Simulation summary

Calculations on YSi2 [P6/mmm] with optB86b-vdW yield an enthalpy of formation of -0.56 eV/atom.

Calculations on La2ScTiO6 [P2_1/c] with r²SCAN+U yield a 5d orbital population per La atom (occupied states) of 1.2, a centre of gravity of the occupied La 5d states with respect to the top of the valence band of -5.18 eV, a 4f orbital population per La atom (occupied states) of 0.2, a centre of gravity of the occupied La 4f states with respect to the top of the valence band of -4.21 eV, a 3d orbital population per Sc atom (occupied states) of 1.2 and a centre of gravity of the occupied Sc 3d states with respect to the top of the valence band of -5.19 eV.

With r²SCAN+rVV10, we obtain for C6H4Cu2N2S2 [Ama2] a formation energy relative to the convex hull of 237 meV/atom, a cohesive energy per atom of 4.94 eV/atom and a ρ_calc of 2.53 g cm⁻³.

Calculations on ScNbC2 [P6_3/mmc] with r2SCAN meta-GGA yield a lattice parameter a of 3.230 Å and a c of 10.43 Å.

With r²SCAN+rVV10 shifted to the HSE06 gap, we obtain for RbYbI3 [Pnma] a photon energy at which the direct absorption coefficient reaches 1 μm⁻¹ of 3.18 eV, a computed offset of the absorption onset above the band gap of 0.04 eV, a photon energy at which the direct absorption coefficient reaches 10 μm⁻¹ of 3.83 eV, an α_direct at λ = 589 nm of 0.00 per μm and a η_max of an ideal 0.5 μm thick solar cell (direct transitions only) of 2.9 %.

With r2SCAN meta-GGA, we obtain for In3Al13S21 [Cm] a bulk elastic modulus of 28 GPa.

Calculations on Al vacancy in Ba3Al4O9 [P-1] (site 2i at 0.41 0.18 0.81, in the growth that favours it most) with r²SCAN with HSE06 band edges (remark: further charges may be stable) yield a formation energy (E_F = E_g/2) of 3.56 eV.

With HSE06 hybrid DFT, we obtain for Be2O(CN2) [P-4m2] a computed E_g of 5.25 eV.

Calculations on MgMo3Co4Ge4 [I-42m] with r²SCAN+rVV10 yield a ρ_calc of 7.98 g cm⁻³ and a cohesive energy per atom of 4.86 eV/atom.

Calculations on LuNbO4 [P2/c] (at 600 K) with r2SCAN meta-GGA yield an upper cut-off frequency enclosing 50% of the integrated spectral thermal conductivity κ(ω) of 71 1/cm and an upper cut-off frequency enclosing 90% of the integrated spectral thermal conductivity κ(ω) of 408 1/cm.

Calculations on TlHg2MnCl8 [P-1] with r²SCAN+U+rVV10 yield a net magnetic moment μ of 0.00 μB/atom.

With r2SCAN meta-GGA, we obtain for Ca5Mg [Cmmm] an unscreened plasma frequency of 3.78 eV, a root-mean-square Fermi velocity of 4.45 ×10⁵ m/s, a figure of merit ρ_0λ of 16.6 ×10⁻¹⁶ Ω m², a minimum plasma energy ħω_p of 3.50 eV, a largest principal plasma frequency of 3.99 eV and a best-axis ρλ of 15.1 ×10⁻¹⁶ Ω m².

Calculations on Ca5AgAu2 [I4/mcm] with r2SCAN meta-GGA yield a first-neighbor distance r(Au–Au) of 2.90 Å, a distance between the nearest calcium and gold atoms of 3.07 Å and a distance between the nearest calcium and silver atoms of 3.34 Å.

With r²SCAN+rVV10, we obtain for BaCd2P2 [P-3m1] a formation energy relative to the convex hull of 0.0 meV/atom, a cohesive energy per atom of 3.15 eV/atom and a ρ_calc of 5.56 g cm⁻³.

With r2SCAN meta-GGA, we obtain for TlCeO(PO4) [C2/c] a formation energy relative to the convex hull of 52 meV/atom, a cohesive energy per atom of 5.58 eV/atom, a ρ_calc of 5.88 g cm⁻³ and a formation energy with SOC of -2.601 eV/atom.

With r2SCAN meta-GGA, we obtain for Nb2Mn2Ni2AlGa [P-4m2] a D(E) averaged from about 0.4 eV below to about 0.4 eV above E_F of 0.743 states/eV per atom and an energy of mixing ΔE_mix (reference states: NbMnNiAl and NbMnNiGa, both in space group F-43m) of -0.262 meV/atom.

Calculations on Fe3Pt4Cu [P4/mmm] with r2SCAN meta-GGA yield a magnetization of 1.15 T and a spin polarization of the density of states at the Fermi level of -50 %.

Calculations on holes in Bi3O3S [R-3] with HSE06 + SOC yield a Seebeck coefficient α for a doping density of 1e+18/cm³ at 900 K of 1 uV/K, a Seebeck coefficient α for a doping density of 1e+19/cm³ at 900 K of 1 uV/K, a Seebeck coefficient α for a doping density of 1e+20/cm³ at 900 K of 2 uV/K and a Seebeck coefficient α for a doping density of 1e+21/cm³ at 900 K of 13 uV/K.

Calculations on SrAc2S4 [I-42d] with r²SCAN + SOC yield a SOC-induced valence-band spin splitting of 0.00 meV and a spin splitting Δ_CB of 0.00 meV.

Calculations on Sc3Pd2AuIn3 [P-62m] with r2SCAN meta-GGA yield a Re(ε) at 633 nm of -6.9 and an imaginary part of the dielectric constant at a wavelength of 633 nm of 25.

Calculations on LiCu2UCl8 [P-1] with HSE06 hybrid DFT yield a computed E_g of 1.58 eV.

With DFT-LDA, we obtain for RbBa2O6At [R-3] an enthalpy of formation of -2.02 eV/atom.

With r2SCAN meta-GGA, we obtain for Ca4TiSn3Si4O20 [P-1] an elastic constant C44 of 83.5 GPa, an elastic constant C55 of 66.6 GPa, an elastic constant C66 of 78.2 GPa, an elastic constant C14 of -5.9 GPa, an elastic constant C15 of 36.1 GPa and an elastic constant C16 of 23.0 GPa.

With r²SCAN+D3(BJ), we obtain for ScIn3Se6 [R3m] a volume of 25.2 Å³ per atom.

With r²SCAN+rVV10, we obtain for a film of Pt (100) [Fm-3m] on TiAl (001) [P4/mmm], fit 2 a W_sep of 7.52 J m⁻², a closest atomic contact across the interface of 2.69 Å and an interfacial contact potential of 1.12 eV.

Calculations on kesterite Cu2ZnGeS4 [I-4] with derived from AMSET without the carriers' screening of phonons (r²SCAN's bands fitted to HSE06's, with spin-orbit coupling), and from the phonons' Boltzmann equation (r²SCAN+rVV10) yield a ZT_max (p-type, T = 600 K, κ_ph scaled from 300 K) of 0.35.

Calculations on Sc4SeS5 [Cm] (temperature: 600, bands: hse06, carriers: electrons, doping: 19) with phonons at Γ and the response to a field (r²SCAN) yield an AMSET input static dielectric constant ε_0 of 20.8 and an effective polar phonon energy of 43 meV.

Calculations on ZrTa5Nb6 [Immm] with r2SCAN meta-GGA yield a Re(ε) at 633 nm of -5.1 and an imaginary part of the dielectric constant at a wavelength of 633 nm of 9.8.

With r2SCAN meta-GGA, we obtain for KNi2In9 [P6/mmm] a CIE L* of 85, a CIE 1976 a* coordinate of 2, a CIELAB yellow-blue coordinate b* of 0.00 and a CIELAB chroma C* of 2.

With r2SCAN meta-GGA, we obtain for MgSi2 [R-3m] an intensity reflection coefficient at 450 nm of 43 %, an intensity reflection coefficient at 550 nm of 41 %, an intensity reflection coefficient at 633 nm of 36 % and an intensity reflection coefficient at 650 nm of 36 %.

With r²SCAN+rVV10, we obtain for HgGeI4 [C2/m] an electron band mass of 0.49 m_e.

With WC, we obtain for Rb3N [Pm-3m] a volume of 48.5 Å³ per atom.